- Mg2Cd3Te5 in Imm2, (100) surface, 9.2 Å film: HSE06 hybrid DFT mean distance to the nearest neighbour 2.767 Å, distance between the film's outermost nuclei 7.388 Å, shortest distance between two atoms 2.736 Å
- InI in Fm-3m, on the lattice of InAt: HSE06 hybrid DFT mean distance to the nearest neighbour 3.559 Å, mean distance from the I site to its 6 nearest neighbours 3.559 Å
- Nb2CoIr in Pmn21, -4.5% biaxial strain in the (010) plane, other dimensions held: r2SCAN meta-GGA mean distance to the nearest neighbour 2.492 Å, shortest distance from Ir to its first shell of neighbours 2.532 Å, longest distance from Ir to its first shell of neighbours 3.438 Å
- As1 Ga4 Sb3 in Pmm2, no. 25, in the unit cell of In4AsSb3: r2SCAN meta-GGA mean distance to the nearest neighbour 2.738 Å, mean distance from the Ga site to its 4 nearest neighbours 2.793 Å